First-principles data

Calculations on Mo3Mn (space group Cmmm) with r2SCAN yield a shortest Mo–Mn distance of 2.67 angstrom and a closest Mo–Mo contact distance of 2.70 angstrom.
Calculations on marcasite-type RuN2 with r2SCAN yield a closest N–N contact distance of 1.33 angstrom and a shortest Ru–N distance of 2.06 angstrom.
Calculations on Zr2MnRu5Si2 (space group P4/mbm) with r2SCAN yield a shortest Ru–Si distance of 2.33 angstrom, a shortest Mn–Ru distance of 2.66 angstrom and a shortest Zr–Si distance of 2.72 angstrom.
With r2SCAN, we obtain for RhWTaTi (space group P4mm) a shortest Ti–W distance of 2.72 angstrom, a shortest Ta–W distance of 2.74 angstrom and a shortest Ti–Rh distance of 2.74 angstrom.
Calculations on ScCuBaTe3 (space group P2_1/m) with r2SCAN+rVV10 yield a shortest Cu–Te distance of 2.64 angstrom, a shortest Sc–Te distance of 2.88 angstrom and a shortest Ba–Te distance of 3.45 angstrom.
Calculations on Ga3NaCs2F12 (space group R-3m) with r2SCAN yield a shortest Ga–F distance of 1.83 angstrom, a shortest Na–F distance of 2.27 angstrom and a shortest Cs–F distance of 3.07 angstrom.
Calculations on Li4TaN3 (space group Ibca) with r2SCAN yield a shortest Ta–N distance of 1.90 angstrom and a shortest Li–N distance of 2.01 angstrom.
Calculations on AgNi2Ca8 (space group P-1) with r2SCAN yield a closest Ni–Ni contact distance of 2.33 angstrom, a shortest Ca–Ni distance of 2.81 angstrom and a shortest Ca–Ag distance of 3.00 angstrom.
With r2SCAN, we obtain for Al7Ag5 (space group Pmm2) a shortest Ag–Al distance of 2.76 angstrom and a closest Al–Al contact distance of 2.83 angstrom.
Calculations on SnMgF6 (space group P312) with r2SCAN yield a shortest Sn–F distance of 1.97 angstrom and a shortest Mg–F distance of 1.99 angstrom.
With r2SCAN+rVV10, we obtain for C12H17NO2S4 (space group P-1) a shortest C–H distance of 1.08 angstrom, a closest C–C contact distance of 1.38 angstrom, a shortest O–S distance of 1.45 angstrom, a shortest N–S distance of 1.62 angstrom and a shortest C–S distance of 1.77 angstrom.
Calculations on SnPu3Rb3Se8 (space group R-3m) with r2SCAN+rVV10 yield a shortest Sn–Se distance of 2.80 angstrom, a shortest Pu–Se distance of 2.91 angstrom and a shortest Rb–Se distance of 3.42 angstrom.
With r2SCAN+rVV10, we obtain for C10H5Cl2NO2 (space group P-1) a shortest H–O distance of 1.04 angstrom, a shortest C–H distance of 1.08 angstrom, a shortest C–O distance of 1.22 angstrom, a shortest C–N distance of 1.32 angstrom, a closest C–C contact distance of 1.37 angstrom and a shortest C–Cl distance of 1.72 angstrom.
Calculations on Co5Hf4Sc (space group P4/mmm) with r2SCAN yield a shortest Hf–Co distance of 2.69 angstrom and a shortest Sc–Co distance of 2.79 angstrom.
Calculations on Tl3Cr2UTe6 (space group C2/m) with r2SCAN+rVV10 yield a shortest Cr–Te distance of 2.80 angstrom, a shortest U–Te distance of 3.06 angstrom and a shortest Tl–Te distance of 3.33 angstrom.
With r2SCAN, we obtain for Ru4Zr3Sc (space group R-3m) a shortest Zr–Ru distance of 2.79 angstrom and a shortest Sc–Ru distance of 2.82 angstrom.
Calculations on AgBi6O20P4 (space group P-1) with r2SCAN yield a shortest P–O distance of 1.53 angstrom, a shortest Bi–O distance of 2.07 angstrom and a shortest Ag–O distance of 2.22 angstrom.
With r2SCAN+rVV10, we obtain for HgSr2AsP (space group Cmc2_1) a shortest Hg–P distance of 2.62 angstrom, a shortest Hg–As distance of 2.84 angstrom and a shortest Sr–P distance of 2.99 angstrom.
Calculations on C9H7FN2O (space group P2_12_12_1) with r2SCAN+rVV10 yield a shortest C–F distance of 1.36 angstrom and a closest C–C contact distance of 1.38 angstrom.
With r2SCAN+rVV10, we obtain for C10H8CaCuO11 (space group C2/c) a shortest H–O distance of 0.97 angstrom, a shortest H–C distance of 1.08 angstrom, a shortest C–O distance of 1.25 angstrom, a closest C–C contact distance of 1.39 angstrom, a shortest Cu–O distance of 1.96 angstrom and a shortest Ca–O distance of 2.25 angstrom.
Calculations on Ni2B (space group C2/m) with r2SCAN yield a closest B–B contact distance of 1.85 angstrom and a shortest Ni–B distance of 1.98 angstrom.
Calculations on BiSn2Au8 (space group C2/m) with r2SCAN yield a closest Au–Au contact distance of 2.71 angstrom, a shortest Au–Sn distance of 2.84 angstrom and a shortest Au–Bi distance of 3.07 angstrom.
Calculations on Rh2Ca5 (space group C2/c) with r2SCAN yield a shortest Ca–Rh distance of 2.84 angstrom.
Calculations on Rh2AgF11 (space group I4/mcm) with r2SCAN yield a shortest Rh–F distance of 1.82 angstrom and a shortest Ag–F distance of 2.47 angstrom.